Formula, Space group, Functional, Result
Ta2VN3, R32, rev-vdW-DF2, "conventional cell volume (hexagonal axes, 18 atoms) 182.6 Å³; volume per atom 10.15 Å³"
Li4CuAl3O8, R-3m, DFT (r2SCAN), conventional cell volume (hexagonal axes) 390.7 Å³; number of formula units Z 3
Cs2PdSe2, Immm, DFT (r2SCAN), conventional cell volume (10 atoms) 326.8 Å³
V5NiIn2, I4/mcm, DFT (r2SCAN), conventional cell volume (Z = 4) 502.1 Å³
Ti5TaPt2, P-4m2, DFT (r2SCAN), conventional cell volume 129.0 Å³; number of atoms in the cell 8
Au4CuGa, Cmmm, r2SCAN+D3(BJ)-ATM, conventional cell volume (12 atoms) 191.6 Å³
TaReOsSi, F-43m, DFT (r2SCAN), conventional cell volume (16 atoms) 232.5 Å³; volume per atom 14.53 Å³
ZnF2, Fm-3m, HISS, conventional cell volume (12 atoms) 123.9 Å³; volume per atom 10.33 Å³
CsBiS2, R3m, DFT (r2SCAN), "conventional cell volume (hexagonal axes, 12 atoms) 369.1 Å³; volume per atom 30.76 Å³"
Cs2NaGdCl6 double perovskite, -, r2SCAN+rVV10, conventional cell volume 1223 Å³; number of atoms in the cell 40
C2HgN2S2, C2/m, rVV10, conventional cell volume (Z = 2) 276.1 Å³
ZrTiAs2, P-3m1, PET-OMat-S (machine-learned potential), conventional cell volume 153.1 Å³; number of formula units Z 2; volume per atom 19.14 Å³
Ba2AlH7, C2/c, r2SCAN+rVV10, conventional cell volume (Z = 8) 1105 Å³
Ba3Cr2H12, P-3m1, DFT (r2SCAN), conventional cell volume 235.6 Å³; number of atoms in the cell 17
Ti2CN, Cmmm, GFN1-xTB (tight binding), conventional cell volume (Z = 8) 305.1 Å³; volume per atom 9.534 Å³
KAg4AsO4, F-43m, DFT (r2SCAN), conventional cell volume 670.0 Å³; number of formula units Z 4; volume per atom 16.75 Å³
Na2Ni2Si2O7, Ama2, PBE+U, conventional cell volume 664.0 Å³; number of formula units Z 4
NbTi3Si4, Pmmm, DFT (PBE), conventional cell volume 120.2 Å³; number of formula units Z 1
Li2TaNbO6, R3, hybrid DFT (HSE06), conventional cell volume (hexagonal axes) 315.3 Å³; number of atoms in the cell 30
Mo, Fm-3m, DFT (r2SCAN), conventional cell volume 63.66 Å³; number of atoms in the cell 4; volume per atom 15.92 Å³
CoNi3Au2Cu2N2, Fmmm, DFT (r2SCAN), conventional cell volume 452.8 Å³; number of formula units Z 4
Hf3ZrN4, Cmmm, r2SCAN+rVV10, conventional cell volume 185.3 Å³; number of atoms in the cell 16
AuCuF6, R-3, PET-MAD-S 1.6 (machine-learned potential), "conventional cell volume (hexagonal axes, 24 atoms) 324.9 Å³; volume per atom 13.54 Å³"
Ag2HgSn, F-43m, AM05, conventional cell volume 319.9 Å³; number of atoms in the cell 16
Y2CoRhB4, Pmc2_1, DFT (r2SCAN), conventional cell volume 191.7 Å³; number of atoms in the cell 16
Ta11Al4, P2/m, DFT (r2SCAN), conventional cell volume 518.1 Å³; number of formula units Z 2
FeGa2Se4, I-42m, DFT (r2SCAN), conventional cell volume (14 atoms) 339.9 Å³
MoCu2, Fd-3m, DFT (r2SCAN), conventional cell volume (24 atoms) 303.0 Å³; volume per atom 12.63 Å³
CoPd2PtSe6, R-3, hybrid DFT (HSE06), conventional cell volume (hexagonal axes) 581.8 Å³; number of atoms in the cell 30
Ir8Ni, I4/mmm, GFN1-xTB (tight binding), conventional cell volume 272.8 Å³; number of atoms in the cell 18
Au2GeS3, Cc, DFT (PBEsol), conventional cell volume (24 atoms) 517.9 Å³
PdCuSn2, Fm-3m, DFT (r2SCAN), conventional cell volume (Z = 4) 298.5 Å³